First-principles data

According to DFT (r2SCAN), orthorhombic ZrRhPdCu in Pmmm has a lowest zone-center optical phonon frequency (negative if imaginary) of 140.1 cm^-1.
At the optB88-vdW level, trigonal LaCuS₂ in P3m1 shows a lowest zone-center optical phonon frequency (negative if imaginary) of 69.06 cm^-1.
At the SevenNet-l3i5 (machine-learned potential) level, rhombohedral La₂PTe in R3̄m (lattice fixed to that of La₂AsTe) shows a lowest zone-center optical phonon frequency (negative if imaginary) of 80.26 cm^-1.
According to MACE-MPA-0 (machine-learned potential), monoclinic Ni₂BiPO₇ in Cm (lattice fixed to that of Ni₂VPO₇) has a lowest zone-center optical phonon frequency (negative if imaginary) of 34.39 cm^-1.
According to SevenNet-l3i5 (machine-learned potential), rhombohedral SnGe₄Se₄Te in R3m (-1.5% equibiaxial strain in (0001)) has a lowest zone-center optical phonon frequency (negative if imaginary) of 28.01 cm^-1.
According to PET-OMat-S (machine-learned potential), Ca2PtNi3 in R-3m has a lowest zone-center optical phonon frequency (negative if imaginary) of 118.7 cm^-1.
At the DFT (r2SCAN) level, tetragonal Sr₂SeTe in P4/mmm shows a lowest zone-center optical phonon frequency (negative if imaginary) of 56.73 cm^-1, a lattice thermal conductivity at 300 K, averaged over x, y and z of 5.429 W/(m K), a κ_L (⊥ c, 300 K) of 5.689 W/(m K), a lattice thermal conductivity in the c direction at 300 K of 4.910 W/(m K) and an isotropic average of the lattice thermal conductivity tensor at 300 K in the absence of isotopic disorder of 5.555 W/(m K).
According to rVV10, triclinic AsCl₂Br in P1 (under 6 GPa) has a lowest zone-center optical phonon frequency (negative if imaginary) of 72.01 cm^-1.
According to DFT (PBEsol), monoclinic CuHgAlTe₃ in Cm has a lowest zone-center optical phonon frequency (negative if imaginary) of 30.75 cm^-1.
According to PET-MAD-S 1.6 (machine-learned potential), rock-salt TiN in Fm-3m (-1% biaxial strain in the (111) plane) has a lowest zone-center optical phonon frequency (negative if imaginary) of 544.6 cm^-1.
At the DFT (r2SCAN) level, orthorhombic HfTi₂N₂ in Immm (under 10 GPa) shows a lowest zone-center optical phonon frequency (negative if imaginary) of 159.6 cm^-1.
According to DFT (PBEsol), rhombohedral Ba₂NCl in R3̄m has a lowest zone-center optical phonon frequency (negative if imaginary) of 65.86 cm^-1.
At the DFT (r2SCAN) level, rhombohedral Ba₂IrCu in R3m (+0.75% equibiaxial strain in (0001)) shows a lowest zone-center optical phonon frequency (negative if imaginary) of 55.27 cm^-1.
According to DFT (LDA), FeGaPb in F-43m (remark: not the ground state) has a lowest zone-center optical phonon frequency (negative if imaginary) of 140.0 cm^-1.
At the PET-OMat-S (machine-learned potential) level, tetragonal Zr₃RuCd₂ in P4/mmm (lattice fixed to that of Ti₃RuCd₂) shows a lowest zone-center optical phonon frequency (negative if imaginary) of 80.60 cm^-1.
At the DFT (PBEsol) level, cubic MgRhZnGa in F4̄3m shows a lowest zone-center optical phonon frequency (negative if imaginary) of 102.2 cm^-1.